Calculated properties

With r2SCAN with HSE06 band edges, we obtain for Cl replacing O in BaAu2O4 in I4_1/a (in equilibrium with the competing phases the host would decompose into) (remark: further charges may be stable) a formation energy with Fermi level at valence band top (charge +1) of 1.34 eV and a formation energy with Fermi level at valence band top (charge 0) of 3.49 eV. With r2SCAN with HSE06 band edges, we obtain for H at an interstitial site in Lu3Al5O12 in Ia-3d (in the growth limit that most favours this defect) a formation energy with Fermi level at valence band top (charge +1) of -1.90 eV and a formation energy with Fermi level at valence band top (charge -1) of 6.88 eV.